Calculations on RuNi7Si8 in Cm with DFT (PBEsol) yield a cell volume V of 386.2 Å³ and a number of formula units Z of 2. With DFT (PBEsol), we obtain for the lutetium niobium nitride LuNbN<sub>2</sub> in P6<sub>3</sub>/mmc, #194 a cell volume of 91.24 Å³ and a number of formula units Z of 2. With HSE06 hybrid DFT, we obtain for the barium niobium oxide Ba<sub>4</sub>Nb<sub>2</sub>O<sub>9</sub> in P-3m1, #164 a volume of the unit cell (15 atoms) of 252.8 Å³. Calculations on the rubidium copper iodide RbCu<sub>2</sub>I<sub>3</sub> in Pnma, #62 with SevenNet-l3i5 (machine-learned potential) yield a cell volume V (Z = 4) of 864.8 Å³. With DFT (PBEsol), we obtain for the ruthenium iridium silicide RuIr<sub>2</sub>Si<sub>6</sub> in P-3m1, #164 a unit-cell volume of 136.2 Å³, a number of formula units Z of 1 and a volume per atom of 15.14 Å³. Calculations on the lanthanum nickel arsenide La<sub>3</sub>Ni<sub>4</sub>As<sub>4</sub> in Immm, #71 with r2SCAN meta-GGA yield a conventional cell volume (Z = 2) of 417.3 Å³. Calculations on the manganese cobalt silicide Mn<sub>3</sub>Co<sub>2</sub>Si<sub>3</sub> in Pn-3m, #224 with DFT (PBE) yield a volume of the unit cell of 173.9 Å³ and a number of atoms in the cell of 16. Calculations on SmTlSe2 in R-3m with CHGNet 0.3.0 (machine-learned potential) yield a unit-cell volume (hexagonal axes, 12 atoms) of 375.8 Å³. With vdW-DF2, we obtain for the tantalum tungsten molybdenum arsenide TaW<sub>2</sub>MoAs<sub>4</sub> in Pmm2, #25 a conventional cell volume (8 atoms) of 145.7 Å³. With SCAN, we obtain for In2Te3 in Imm2 a conventional cell volume of 368.3 Å³ and a number of atoms in the cell of 10. With GAM, we obtain for intermetallic Zn<sub>3</sub>Ga in R-3m, #166 (remark: doubtful: it relaxed to a cell whose proportions differ from the given one's by over 8%) a volume of the conventional unit cell (hexagonal axes) of 193.9 Å³, a number of atoms in the cell of 12 and a volume per atom of 16.16 Å³. Calculations on P-AuBr with r²SCAN+D4 yield a unit-cell volume of 223.2 Å³, a number of formula units Z of 4 and a volume per atom of 27.90 Å³. With r2SCAN meta-GGA, we obtain for the calcium cobalt oxide Ca<sub>3</sub>CoO<sub>6</sub> in C2/m, #12 a cell volume V of 242.2 Å³ and a number of formula units Z of 2. With r2SCAN meta-GGA, we obtain for Sc<sub>4</sub>AsSe<sub>4</sub> in I4/m, #87 a unit cell volume of 404.5 Å³ and a number of formula units Z of 2. Calculations on the yttrium americium nitride YAm<sub>3</sub>N<sub>4</sub> in Cmmm, #65 with r2SCAN meta-GGA yield a unit-cell volume (Z = 2) of 245.8 Å³. Calculations on the vanadium tungsten oxide V<sub>2</sub>W<sub>3</sub>O<sub>14</sub> in P2<sub>1</sub>/m, #11 with r²SCAN+D4 yield a volume of the unit cell of 984.2 Å³, a number of formula units Z of 4 and a volume per atom of 12.95 Å³. Calculations on MgTi2O3 in R-3m with r2SCAN meta-GGA yield a cell volume (hexagonal axes) of 169.6 Å³, a number of atoms in the cell of 18 and a volume per atom of 9.420 Å³. Calculations on NaH<sub>2</sub>N in P-42<sub>1</sub>m, #113 with DFT-LDA yield a unit cell volume of 69.64 Å³ and a number of atoms in the cell of 8. With r²SCAN+U, we obtain for the lithium titanium vanadium oxide LiTiVO<sub>4</sub> in Pmn2<sub>1</sub>, #31 a unit cell volume (14 atoms) of 142.5 Å³ and a volume per atom of 10.18 Å³. With AM05, we obtain for the strontium niobium oxide SrNb<sub>2</sub>O<sub>6</sub> in C2/m, #12 a unit cell volume (Z = 2) of 265.3 Å³ and a volume per atom of 14.74 Å³. With r2SCAN meta-GGA, we obtain for BaS2 in I4/mcm a volume of the conventional unit cell (Z = 4) of 333.1 Å³ and a volume per atom of 27.76 Å³. With r2SCAN meta-GGA, we obtain for intermetallic Ti<sub>4</sub>CoNi in P4/mmm, #123 a unit cell volume (Z = 1) of 86.52 Å³. Calculations on cubic CsCdCl3 in Pm-3m with r2SCAN meta-GGA yield a unit cell volume of 145.5 Å³, a number of formula units Z of 1 and a volume per atom of 29.10 Å³. With r2SCAN meta-GGA, we obtain for Y4GaTe3 in Cmmm a unit cell volume of 461.4 Å³, a number of atoms in the cell of 16 and a volume per atom of 28.84 Å³.